First-principles data

Ta2Nb2C3N (P3m1)
functional: PET-OMat-S (machine-learned potential)
unit cell volume (8 atoms): 89.42 Å³

ScTiRu2 (P4/mmm)
functional: GGA-PBEsol
unit cell volume: 59.69 Å³
number of formula units Z: 1
volume per atom: 14.92 Å³

BiOF (P3m1)
functional: SevenNet-l3i5+D3(BJ) (machine-learned potential)
unit cell volume: 52.20 Å³
number of formula units Z: 1

Cu2SeI2 (Pmmm)
functional: r2SCAN+D3(BJ)
unit cell volume: 151.8 Å³
number of atoms in the cell: 5

MgHfN2 (R-3m)
functional: PET-MAD-S 1.6 (machine-learned potential)
unit cell volume (hexagonal axes, Z = 3): 134.1 Å³

MoV3O8 (Cm)
functional: GGA-PBE
unit cell volume: 288.5 Å³
number of atoms in the cell: 24
volume per atom: 12.02 Å³

Ta2VSi6 (C222)
functional: GGA-PBE
unit cell volume (Z = 2): 254.9 Å³

SiSSe (Pm)
functional: DFT-LDA
unit cell volume (6 atoms): 130.0 Å³

CdGaAsS (Pmn2_1)
functional: r2SCAN meta-GGA
unit cell volume: 191.3 Å³
number of formula units Z: 2
volume per atom: 23.91 Å³

ordered Hg0.5Cd0.5S0.75Se0.25 (P3m1)
functional: WC
unit cell volume (8 atoms): 207.9 Å³
volume per atom: 25.99 Å³

PaAsSe (I4/mmm)
functional: r2SCAN meta-GGA
unit cell volume (12 atoms): 271.2 Å³
volume per atom: 22.60 Å³

LaGa2 (Fd-3m)
functional: GGA-PBEsol
unit cell volume: 502.4 Å³
number of formula units Z: 8